{"formula": "NaCl-type strontium telluride", "xc": "DFT (PBEsol)", "volume of the unit cell [Å³]": 288.4, "number of atoms in the cell": 8, "volume per atom [Å³]": 36.05}